| Formula | Symmetry | Functional | Result |
|---|---|---|---|
| Pt4BaSi4 | #87 | r²SCAN | resistivity times mean free path along worst axis 40.7 ×10⁻¹⁶ Ω m² |
| Y2Ir3Zn | R-3m | r²SCAN | resistivity times mean free path along worst axis 15.2 ×10⁻¹⁶ Ω m² |
| V3NbSe2S6 | #25 | r2SCAN+rVV10 | resistivity times mean free path along worst axis 416 ×10⁻¹⁶ Ω m²; spin polarisation of current 12 % |
| RhNb2Ta | #131 | r²SCAN | resistivity times mean free path along worst axis 16.2 ×10⁻¹⁶ Ω m² |
| IrTmGe | #62 | r²SCAN | resistivity times mean free path along worst axis 43.2 ×10⁻¹⁶ Ω m² |
| InNb4Hf | #65 | r²SCAN | resistivity times mean free path along worst axis 18.3 ×10⁻¹⁶ Ω m² |
| La2Pd15Ag2 | R-3m | r²SCAN | resistivity times mean free path along worst axis 15.7 ×10⁻¹⁶ Ω m² |
| VThB4 | #65 | r²SCAN | resistivity times mean free path along worst axis 148 ×10⁻¹⁶ Ω m² |
| AlSc2Ge2 | #12 | r²SCAN | resistivity times mean free path along worst axis 34.6 ×10⁻¹⁶ Ω m² |
| Cu5Ge2Se7 | #5 | r²SCAN | resistivity times mean free path along worst axis 50.8 ×10⁻¹⁶ Ω m² |
| Cu7Ag | Cmmm | r²SCAN | resistivity times mean free path along worst axis 8.11 ×10⁻¹⁶ Ω m² |
| La3Cu4Ge4 | Immm | r²SCAN | resistivity times mean free path along worst axis 43.3 ×10⁻¹⁶ Ω m² |
| Ag3La2Ba | #123 | r²SCAN | resistivity times mean free path along worst axis 22.3 ×10⁻¹⁶ Ω m² |
| Ni4TiSi2 | #136 | r²SCAN | resistivity times mean free path along worst axis 26.0 ×10⁻¹⁶ Ω m² |
| CrTi2 | #63 | r²SCAN | resistivity times mean free path along worst axis 53.2 ×10⁻¹⁶ Ω m² |
| TiSc3 | #194 | r²SCAN | resistivity times mean free path along worst axis 27.3 ×10⁻¹⁶ Ω m² |
| PdRh4Ca2As3 | #115 | r²SCAN | resistivity times mean free path along worst axis 28.6 ×10⁻¹⁶ Ω m² |
| GaRhHfSc | #99 | r²SCAN | resistivity times mean free path along worst axis 15.4 ×10⁻¹⁶ Ω m² |
| face-centered tetragonal In | - | r²SCAN | resistivity times mean free path along worst axis 7.83 ×10⁻¹⁶ Ω m² |
| Ba3Pd3Ga | C2/m | r²SCAN | resistivity times mean free path along worst axis 56.7 ×10⁻¹⁶ Ω m² |
| AlTaZr | #74 | r²SCAN | resistivity times mean free path along worst axis 13.6 ×10⁻¹⁶ Ω m² |
| Ir3Co5 | #65 | r²SCAN | resistivity times mean free path along worst axis 8.49 ×10⁻¹⁶ Ω m²; spin polarisation of current 10 % |
| HfAs2 | #129 | r²SCAN | resistivity times mean free path along worst axis 40.0 ×10⁻¹⁶ Ω m² |
| SnGaPt4 | #123 | r²SCAN | resistivity times mean free path along worst axis 9.86 ×10⁻¹⁶ Ω m² |
| InZrY2 | #123 | r²SCAN | resistivity times mean free path along worst axis 38.5 ×10⁻¹⁶ Ω m² |
| La2MnZnN | P4/mmm | r²SCAN | resistivity times mean free path along worst axis 43.1 ×10⁻¹⁶ Ω m² |
| AuNiCa2N | #123 | r²SCAN | resistivity times mean free path along worst axis 31.1 ×10⁻¹⁶ Ω m² |
| In2Y3La | #26 | r²SCAN | resistivity times mean free path along worst axis 43.0 ×10⁻¹⁶ Ω m²; spin polarisation of current 25 % |
| Rh2HfP2 | #164 | r²SCAN | resistivity times mean free path along worst axis 14.8 ×10⁻¹⁶ Ω m² |
| GaHfNi2 | #194 | r²SCAN | resistivity times mean free path along worst axis 18.3 ×10⁻¹⁶ Ω m² |
| Al3Hf2Sc4N3 | #15 | r²SCAN | resistivity times mean free path along worst axis 60.9 ×10⁻¹⁶ Ω m² |
| TiZrLa | #129 | r²SCAN | resistivity times mean free path along worst axis 21.3 ×10⁻¹⁶ Ω m² |